DFT results

Au5Ba2Zn5 (space group Pmmm) | r²SCAN | E_above_hull: 96 meV atom⁻¹ | crystal binding energy relative to isolated atoms: 2.82 eV per atom | N(EF): 0.40 per eV per atom | bare linear specific-heat coefficient γb: 11.3 mJ/(mol K²) | density: 10.41 g/cm^3 | formation energy E_f calculated with spin–orbit coupling (SOC): -0.445 eV per atom
CV2 (space group P-3m1) | PBEsol+DMFT | electronic specific heat coefficient: 3.117 mJ/(mol K²); vs observed: VC0.5 (alloy, orthorhombic, Pbcn): Sommerfeld coefficient = 2.27 mJ/(mol K²)
Co2Zn20Zr (space group Fd-3m) | r²SCAN | E_above_hull: 0.0 meV atom⁻¹ | crystal binding energy relative to isolated atoms: 2.10 eV per atom | N(EF): 0.27 per eV per atom | bare linear specific-heat coefficient γb: 14.5 mJ/(mol K²) | density: 7.84 g/cm^3; vs observed: Sommerfeld coefficient = 24.8 mJ/(mol K²) (CeCr2Al20 type, single crystal, adiabatic heat-pulse calorimetry)
La8Pt2RhRu (space group P2/m) | r²SCAN | E_above_hull: 54 meV atom⁻¹ | crystal binding energy relative to isolated atoms: 5.19 eV per atom | N(EF): 0.78 per eV per atom | bare linear specific-heat coefficient γb: 22.2 mJ/(mol K²) | density: 7.19 g/cm^3 | formation energy E_f calculated with spin–orbit coupling (SOC): -0.628 eV per atom
Mn3Rh13 (space group Amm2) | r²SCAN | E_above_hull: 22 meV atom⁻¹ | crystal binding energy relative to isolated atoms: 5.18 eV per atom | N(EF): 1.19 per eV per atom | bare linear specific-heat coefficient γb: 44.8 mJ/(mol K²) | density: 11.36 g/cm^3
Cm2Ni2Cu (space group Immm) | r²SCAN | E_above_hull: 0.0 meV atom⁻¹ | crystal binding energy relative to isolated atoms: 4.44 eV per atom | N(EF): 0.52 per eV per atom | bare linear specific-heat coefficient γb: 1.49 ×10⁻⁴ k_B/K per atom | density: 12.45 g/cm^3 | net magnetisation: 0.00 μB per formula unit
ErNi10Si2 (space group P4/nmm) | r²SCAN | E_above_hull: 8 meV atom⁻¹ | N(EF): 0.76 per eV per atom | bare linear specific-heat coefficient γb: 23.1 mJ/(mol K²) | density: 8.94 g/cm^3 | net magnetisation without the 4f contribution: 0.75 μB per formula unit
Pt4Rh2Sb (space group C2/m) | r²SCAN | E_above_hull: 45 meV atom⁻¹ | crystal binding energy relative to isolated atoms: 5.29 eV per atom | N(EF): 1.03 per eV per atom | bare linear specific-heat coefficient γb: 17.01 mJ/(mol K²) | density: 16.99 g/cm^3 | formation energy E_f calculated with spin–orbit coupling (SOC): -0.114 eV per atom
HP-O9P2V2 | r²SCAN+U | isochoric molar heat capacity at 50 K: 21 J/(mol K) | isochoric molar heat capacity at 100 K: 73 J/(mol K) | isochoric molar heat capacity at 200 K: 157 J/(mol K) | isochoric molar heat capacity at 298 K: 208 J/(mol K) | isochoric molar heat capacity at 600 K: 278 J/(mol K) | isochoric molar heat capacity at 1000 K: 306 J/(mol K)
AlGa2Hf3Ir2Ni (space group Amm2) | r²SCAN | E_above_hull: 4 meV atom⁻¹ | crystal binding energy relative to isolated atoms: 6.13 eV per atom | N(EF): 0.21 per eV per atom | bare linear specific-heat coefficient γb: 4.50 mJ/(mol K²) | density: 12.97 g/cm^3 | formation energy E_f calculated with spin–orbit coupling (SOC): -0.882 eV per atom
HfO7V2 (space group Pa-3), element: V | harmonic phonons in HSE06 (as a correction to r²SCAN's) | upper-to-lower edge frequency ratio of the lowest phonon band gap (HSE06, 1 if no gap): 1.11 | vibrational zero-point energy (ZPE) with the HSE06 hybrid functional: 73.7 meV atom⁻¹ | HSE06 vibrational entropy S_vib at 298 K: 213 J/(mol K) | HSE06 harmonic constant-volume heat capacity CV at 298 K: 183 J/(mol K) | mean vibration frequency ⟨ω⟩ of vanadium atoms at the HSE06 level: 448 cm⁻¹ | average force constant of vanadium (HSE06): 841 N/m
C40 TiSi2 (space group P6222) | r²SCAN | isochoric molar heat capacity at 50 K: 4.2 J/(mol K) | isochoric molar heat capacity at 100 K: 25.5 J/(mol K) | isochoric molar heat capacity at 200 K: 54.3 J/(mol K) | isochoric molar heat capacity at 298 K: 64.5 J/(mol K) | isochoric molar heat capacity at 600 K: 72.0 J/(mol K) | isochoric molar heat capacity at 1000 K: 73.8 J/(mol K); vs observed: TiSi2 (Fddd): heat capacity = 65.49 J/(mol K) (298 K)
AsPdZr (space group P-62m) | r²SCAN | E_above_hull: 56 meV atom⁻¹ | crystal binding energy relative to isolated atoms: 5.20 eV per atom | N(EF): 0.67 per eV per atom | bare linear specific-heat coefficient γb: 4.77 mJ/(mol K²) | density: 8.73 g/cm^3
Al2CS (space group P-3m1) | r²SCAN+rVV10, harmonic | high-to-low edge ratio of the lowest-lying vibrational band gap at the r2SCAN level (1 if no gap opens): 1.11 | r2SCAN-calculated energy of zero-point motion: 75.8 meV atom⁻¹ | phonon entropy at 298 K calculated with r2SCAN: 62.0 J/(mol K)
CHfTi2 (space group Cmmm) | PBEsol+DMFT | electronic specific heat coefficient: 8.412 mJ/(mol K²)
Au2Sr3 (space group R-3) | r²SCAN | isochoric molar heat capacity at 50 K: 84.0 J/(mol K) | isochoric molar heat capacity at 100 K: 111.5 J/(mol K) | isochoric molar heat capacity at 200 K: 121.0 J/(mol K) | isochoric molar heat capacity at 298 K: 123.0 J/(mol K) | isochoric molar heat capacity at 600 K: 124.5 J/(mol K) | isochoric molar heat capacity at 1000 K: 124.5 J/(mol K)